{"formula": "GdPdAl", "case": "film, in (10-10) orientation,, thickness of about 12 Å, with substitution of the outermost Gd by Y", "xc": "r2SCAN meta-GGA", "magnetic moment per atom [Bohr magnetons per atom]": 1.64}
{"formula": "CuIn2WO4", "sg": "R3, rhombohedral", "xc": "r2SCAN meta-GGA", "magnetic moment per atom [Bohr magnetons per atom]": 0.00}
{"formula": "pyrite-type cobalt diselenide", "xc": "revTPSS", "magnetic moment per atom [Bohr magnetons per atom]": 0.31}
{"formula": "TlMnCrS3", "sg": "P21/m", "xc": "r2SCAN meta-GGA", "magnetic moment per atom [Bohr magnetons per atom]": 0.00}
{"formula": "GaGeTe", "sg": "R-3m", "xc": "r²SCAN+rVV10", "magnetic moment per atom [Bohr magnetons per atom]": 0.00}
{"formula": "NaSrAsO4", "sg": "P6_1, hexagonal", "xc": "r2SCAN meta-GGA", "magnetic moment per atom [Bohr magnetons per atom]": 0.00}
{"formula": "BaNp2F8", "sg": "C2/m", "xc": "r²SCAN+U", "magnetic moment per atom [Bohr magnetons per atom]": 0.00}
{"formula": "Tl3In3USe8", "sg": "R-3m, rhombohedral", "xc": "r²SCAN+rVV10", "magnetic moment per atom [Bohr magnetons per atom]": 0.00}
{"formula": "Ni2Cu3", "sg": "R-3m, rhombohedral", "xc": "r2SCAN meta-GGA", "magnetic moment per atom [Bohr magnetons per atom]": 0.00}
{"formula": "NiCu6Sn", "sg": "P6_3/mmc, hexagonal", "xc": "r2SCAN meta-GGA", "magnetic moment per atom [Bohr magnetons per atom]": 0.00}
{"formula": "Co4Al3Ge", "sg": "Pmmm, orthorhombic", "xc": "r2SCAN meta-GGA", "magnetic moment per atom [Bohr magnetons per atom]": 0.00}
{"formula": "LiSmSe2", "sg": "R-3m", "xc": "r2SCAN meta-GGA", "magnetic moment per atom [Bohr magnetons per atom]": 1.25}